Q: What does r2SCAN meta-GGA give for Rh3Sb2As2 (P21/c)?
A: The mean Bader charge on rhodium atoms is -0.35 e, the mean Bader charge on antimony atoms is 0.45 e and the mean Bader charge on arsenic atoms is 0.08 e.

Q: What does r2SCAN meta-GGA give for Pt4AuZn (P4/mmm, no. 123)?
A: The mean Bader charge on platinum atoms is -0.18 e, the mean Bader charge on gold atoms is 0.05 e and the mean Bader charge on zinc atoms is 0.68 e.

Q: What does r2SCAN meta-GGA give for NbRuGe (Ima2)?
A: The mean Bader charge on niobium atoms is 1.22 e, the mean Bader charge on ruthenium atoms is -0.65 e and the mean Bader charge on germanium atoms is -0.57 e.

Q: What does r2SCAN meta-GGA give for Ni3Ru2Pt4 (C2/m, no. 12)?
A: The mean Bader charge on nickel atoms is 0.31 e, the mean Bader charge on ruthenium atoms is 0.33 e and the mean Bader charge on platinum atoms is -0.39 e.

Task: estimate the r2SCAN meta-GGA result for Sc2Au2In (P4/mbm, no. 127).
Answer: mean Bader charge on scandium atoms 1.64 e, mean Bader charge on gold atoms -1.57 e and mean Bader charge on indium atoms -0.15 e

Q: What does r2SCAN meta-GGA give for Pd5Cu2Au (I4/mmm, no. 139)?
A: The mean Bader charge on palladium atoms is -0.09 e, the mean Bader charge on copper atoms is 0.35 e and the mean Bader charge on gold atoms is -0.25 e.

Task: estimate the r2SCAN meta-GGA result for Ce2Ni3OsSi4 (P-4m2, no. 115).
Answer: mean Bader charge on cerium atoms 1.53 e, mean Bader charge on nickel atoms -0.69 e, mean Bader charge on osmium atoms -1.69 e and mean Bader charge on silicon atoms 0.18 e

Task: estimate the r2SCAN meta-GGA result for NbFeAs (F-43m, no. 216).
Answer: mean Bader charge on niobium atoms 1.21 e, mean Bader charge on iron atoms -0.43 e and mean Bader charge on arsenic atoms -0.78 e

Q: What does r2SCAN meta-GGA give for Zn2Ga7Al2 (C2/m, no. 12)?
A: The mean Bader charge on zinc atoms is -0.12 e, the mean Bader charge on gallium atoms is -0.22 e and the mean Bader charge on aluminum atoms is 0.89 e.

Task: estimate the r2SCAN meta-GGA result for BeCrCm3S7 (P63, no. 173).
Answer: mean Bader charge on beryllium atoms 1.68 e, mean Bader charge on chromium atoms 1.36 e, mean net atomic charge of curium from Bader analysis 1.88 e and mean Bader charge on sulfur atoms -1.24 e

Q: What does r2SCAN meta-GGA give for Al5O8 (P63mc)?
A: The mean Bader charge on aluminum atoms is 2.59 e and the mean Bader charge on oxygen atoms is -1.62 e.

Task: estimate the r²SCAN+rVV10 result for Rb4Na2BiSb (P-6m2, no. 187).
Answer: mean Bader charge on rubidium atoms 0.67 e, mean Bader charge on sodium atoms 0.75 e, mean Bader charge on bismuth atoms -2.07 e and mean Bader charge on antimony atoms -2.11 e

Task: estimate the r²SCAN+rVV10 result for Fr2LiSbBr6 (Fm-3m, no. 225).
Answer: mean Bader charge on francium atoms 0.87 e, mean Bader charge on lithium atoms 0.91 e, mean Bader charge on antimony atoms 1.46 e and mean Bader charge on bromine atoms -0.68 e

Task: estimate the r2SCAN meta-GGA result for WIr2Zn2 (Cmmm, no. 65).
Answer: mean Bader charge on tungsten atoms 1.07 e, mean Bader charge on iridium atoms -0.83 e and mean Bader charge on zinc atoms 0.30 e

Q: What does r2SCAN meta-GGA give for FrAl5S8 (C2/m, no. 12)?
A: The mean Bader charge on francium atoms is 0.83 e, the mean Bader charge on aluminum atoms is 2.36 e and the mean Bader charge on sulfur atoms is -1.58 e.

Task: estimate the r2SCAN meta-GGA result for ZrMo (P4/nmm, no. 129).
Answer: mean Bader charge on zirconium atoms 0.64 e and mean Bader charge on molybdenum atoms -0.61 e

Q: What does r2SCAN meta-GGA give for Ta2Mo4Ga3C3 (C2/c, no. 15)?
A: The mean Bader charge on tantalum atoms is 1.48 e, the mean Bader charge on molybdenum atoms is 0.80 e, the mean Bader charge on gallium atoms is -0.40 e and the mean Bader charge on carbon atoms is -1.65 e.

Q: What does r2SCAN meta-GGA give for CsRb2Tl3F6 (C2/m)?
A: The mean Bader charge on cesium atoms is 0.89 e, the mean Bader charge on rubidium atoms is 0.88 e, the mean Bader charge on thallium atoms is 0.82 e and the mean Bader charge on fluorine atoms is -0.85 e.

Task: estimate the r²SCAN+rVV10 result for KScBr4 (C2/c).
Answer: mean Bader charge on potassium atoms 0.86 e, mean Bader charge on scandium atoms 1.92 e and mean Bader charge on bromine atoms -0.70 e

Task: estimate the r2SCAN meta-GGA result for LaTi2Co2 (I4/mmm).
Answer: mean Bader charge on lanthanum atoms 1.19 e, mean Bader charge on titanium atoms 1.04 e and mean Bader charge on cobalt atoms -1.63 e

Q: What does r2SCAN meta-GGA give for LaIrPO (P4/nmm)?
A: The mean Bader charge on lanthanum atoms is 2.00 e, the mean Bader charge on iridium atoms is -0.39 e, the mean Bader charge on phosphorus atoms is -0.27 e and the mean Bader charge on oxygen atoms is -1.34 e.

Task: estimate the r2SCAN meta-GGA result for Ti3PdN (Cmcm, no. 63).
Answer: mean Bader charge on titanium atoms 1.31 e, mean Bader charge on palladium atoms -1.98 e and mean Bader charge on nitrogen atoms -1.95 e

Q: What does r2SCAN meta-GGA give for Ta6VPd (I4/mmm, no. 139)?
A: The mean Bader charge on tantalum atoms is 0.18 e, the mean Bader charge on vanadium atoms is 0.32 e and the mean Bader charge on palladium atoms is -1.41 e.

Q: What does r²SCAN+rVV10 give for Y4TeSe5 (C2/m)?
A: The mean Bader charge on yttrium atoms is 1.95 e, the mean Bader charge on tellurium atoms is -1.31 e and the mean Bader charge on selenium atoms is -1.29 e.

Q: What does r2SCAN meta-GGA give for ZnZr8N4 (I4/m)?
A: The mean Bader charge on zinc atoms is -1.14 e, the mean Bader charge on zirconium atoms is 1.12 e and the mean Bader charge on nitrogen atoms is -1.95 e.

Task: estimate the r2SCAN meta-GGA result for Li2CeBiS4 (P2/m, no. 10).
Answer: mean Bader charge on lithium atoms 0.91 e, mean Bader charge on cerium atoms 1.86 e, mean Bader charge on bismuth atoms 1.37 e and mean Bader charge on sulfur atoms -1.26 e

Q: What does r²SCAN+rVV10 give for NaH3 (C2/m, no. 12)?
A: The mean Bader charge on sodium atoms is 0.84 e and the mean Bader charge on hydrogen atoms is -0.28 e.

Q: What does r²SCAN+rVV10 give for C10H2F4O2S (P-1)?
A: The mean Bader charge on carbon atoms is 0.44 e, the mean Bader charge on hydrogen atoms is 0.15 e, the mean Bader charge on oxygen atoms is -1.17 e, the mean Bader charge on sulfur atoms is 0.34 e and the mean Bader charge on fluorine atoms is -0.67 e.

Q: What does r²SCAN+rVV10 give for KBr4 (P-1, no. 2)?
A: The mean Bader charge on potassium atoms is 0.86 e and the mean Bader charge on bromine atoms is -0.21 e.

Task: estimate the r²SCAN+rVV10 result for C7H8N2OS (P21/c, no. 14).
Answer: mean Bader charge on carbon atoms 0.35 e, mean Bader charge on hydrogen atoms 0.14 e, mean Bader charge on oxygen atoms -1.23 e, mean Bader charge on nitrogen atoms -1.33 e and mean Bader charge on sulfur atoms 0.36 e

Q: What does r2SCAN meta-GGA give for NaBS2O8 (P2/c, no. 13)?
A: The mean Bader charge on sodium atoms is 0.92 e, the mean Bader charge on boron atoms is 2.46 e, the mean Bader charge on sulfur atoms is 4.08 e and the mean Bader charge on oxygen atoms is -1.44 e.

Q: What does r²SCAN+rVV10 give for LiTl3U3Se8 (R-3m)?
A: The mean Bader charge on lithium atoms is 0.91 e, the mean Bader charge on thallium atoms is 0.59 e, the mean Bader charge on uranium atoms is 1.94 e and the mean Bader charge on selenium atoms is -1.06 e.